Simulation summary

At the r2SCAN level, Zr4Si5Ge3 (space group Cm) shows a volume of the conventional unit cell (24 atoms) of 415.6 Å³.